HSE06 gives Ge2 Sn1 Ta1 (space group P3m1, no. 156) a unit-cell volume (Z = 3) of 282.3 Å³. HSE06 gives Cu2 Se3 Si1 (space group Cmc21, no. 36) a unit-cell volume (Z = 4) of 504.4 Å³. PW91 gives rock-salt sodium fluoride a unit-cell volume of 102.2 Å³ and a number of formula units Z of 4. r2SCAN+D3(BJ)-ATM predicts that Ca1 Cu2 Ga4 Y1 (space group Amm2, no. 38) has a unit-cell volume of 279.6 Å³ and a number of formula units Z of 2. HSE06 predicts that Al3 Ga3 Ni4 Ta2 (space group I4/mmm, no. 139) has a unit-cell volume of 319.5 Å³ and a number of formula units Z of 2. r²SCAN gives B4 Mo1 Th1 (space group Cmmm, no. 65) a unit-cell volume (24 atoms) of 273.0 Å³. r²SCAN gives F6 Mo1 W1 (space group P31c, no. 159) a unit-cell volume of 224.0 Å³, a number of formula units Z of 2 and a volume per atom of 14.00 Å³. CHGNet 0.3.0 (machine-learned potential) predicts that B7 Mn1 Y3 (space group Cmcm, no. 63) has a unit-cell volume of 505.7 Å³ and a number of formula units Z of 4. GGA-PBE gives Fe2Cr3S6 (space group R-3) a unit-cell volume (hexagonal axes) of 512.2 Å³ and a number of formula units Z of 3. GGA-PBEsol predicts that Cu1 Sc1 Ti1 (space group P-62m, no. 189) has a unit-cell volume of 154.8 Å³ and a number of formula units Z of 3. GGA-PBE gives HfCrFe2 (space group P4/mmm) a unit-cell volume (Z = 1) of 53.16 Å³ and a volume per atom of 13.29 Å³. r²SCAN gives Al1 Ga1 P2 (space group P-4m2, no. 115) a unit-cell volume of 163.0 Å³ and a number of formula units Z of 2.